{"compound": "Y3Ni2CuAl3", "system": "(10-10) film, about 12 Å thick (on the ordered crystal's own axes), with Sc for the outermost Y", "method": "HSE12", "theoretical band-gap energy [eV]": 0.0}